First-principles data

According to r²SCAN+rVV10, F-43m BN(110) on Pnma GeS(100) has a work per unit area to separate the interface into two free surfaces of 0.38 J m⁻², a shortest nearest-neighbour distance across the interface of 3.30 Å and an interface dipole of 0.10 eV.

At the r²SCAN+rVV10 level, the cubic RbH(100)/B1 MgO(100) interface shows a work per unit area to separate the interface into two free surfaces of 0.35 J m⁻², a shortest nearest-neighbour distance across the interface of 2.48 Å and an interface dipole of -1.62 eV.